Calculations on monoclinic Hf2N2O (space group Cc, No. 9) with MACE-MPA-0 (machine-learned potential) yield a cell volume of 251.8 Å³, a number of formula units Z of 4 and a volume per atom of 12.59 Å³.

With PET-OMat-S (machine-learned potential), we obtain for tetragonal AgIn4 (space group I4/mmm, No. 139) (remark: doubtful: it relaxed to a cell whose proportions differ from the given one's by over 8%) a volume of the conventional unit cell (10 atoms) of 250.7 Å³.

Calculations on orthorhombic MnCoB2 (space group Amm2, No. 38) with r2SCAN meta-GGA yield a unit-cell volume of 66.00 Å³ and a number of formula units Z of 2.

Calculations on cubic Mg3AsH3 (space group Pm-3m, No. 221) with DFT (PBEsol) yield a unit-cell volume (Z = 1) of 117.6 Å³.

With r2SCAN meta-GGA, we obtain for monoclinic Li2TiS3 (space group C2/m, No. 12) a cell volume of 393.8 Å³ and a number of formula units Z of 4.

With r2SCAN meta-GGA, we obtain for orthorhombic YPtCu (space group Cmcm, No. 63) a conventional cell volume (Z = 4) of 223.3 Å³.

With r2SCAN meta-GGA, we obtain for rhombohedral RbW2O6 (space group R3m, No. 160) a volume of the conventional unit cell (hexagonal axes) of 822.4 Å³ and a number of atoms in the cell of 54.

With DFT-LDA, we obtain for orthorhombic BN (space group Fmm2, No. 42) a volume of the conventional unit cell (Z = 4) of 68.20 Å³.

Calculations on rhombohedral Sn2GeSi (space group R3m, No. 160) with rSCAN yield a volume of the unit cell (hexagonal axes) of 338.6 Å³ and a number of atoms in the cell of 12.

With r2SCAN meta-GGA, we obtain for orthorhombic Li4MoO4 (space group Cmcm, No. 63) a unit cell volume (36 atoms) of 367.9 Å³.

Calculations on monoclinic CsRb2GaOS2 (space group P2_1/c, No. 14) with r2SCAN meta-GGA yield a cell volume V (28 atoms) of 803.6 Å³.

Calculations on orthorhombic In6P5N (space group C222, No. 21) with DFT (PBEsol) yield a cell volume V of 562.3 Å³ and a number of formula units Z of 2.

With r²SCAN+rVV10, we obtain for BaAuC8 (space group Pmmm) a unit cell volume of 127.1 Å³, a number of atoms in the cell of 10 and a volume per atom of 12.71 Å³.

Calculations on GaAlNAs (space group P2221) with DFT (PBEsol) yield a unit-cell volume of 127.9 Å³, a number of atoms in the cell of 8 and a volume per atom of 15.99 Å³.

With r2SCAN meta-GGA, we obtain for monoclinic In3GaAl8As12 (space group Cm, No. 8) a unit-cell volume (48 atoms) of 1157 Å³.

With r2SCAN meta-GGA, we obtain for monoclinic Cu2Hg4Al2TeSe7 (space group Pm, No. 6) a cell volume (16 atoms) of 416.4 Å³.